Tl2BaSe2O8 (No. 166) by PBEsol => elastic stiffness constant C33 53.86 GPa, elastic stiffness constant C44 12.26 GPa, Poisson's ratio from the Hill-averaged bulk and shear moduli 0.400
LiLuS2 (P-3m1) by SevenNet-0 (machine-learned potential) => modulus of rigidity (Hill average) 13.17 GPa, Young's modulus (Voigt–Reuss–Hill average) 36.02 GPa, elastic stiffness constant C11 100.6 GPa, elastic stiffness constant C12 35.46 GPa, elastic stiffness constant C13 13.87 GPa, elastic stiffness constant C33 86.73 GPa
SnNiPd (No. 11), (010) surface plane, 9.4 Å thin film by PBEsol => density of electronic states g(E) within roughly 0.2 eV on either side of the Fermi level 0.601 states/eV per atom
KCdRuCl6 (P312) by r2SCAN+rVV10 => average Bader volume per K atom 21.4 Å³, average Bader volume per Cd atom 16.1 Å³, average Bader volume per Ru atom 13.4 Å³, average Bader volume per Cl atom 30.9 Å³